NbSi3C4 (Pm), neutral F interstitial, 32-atom cell | r²SCAN | largest atomic shift in the host crystal 1.435 Å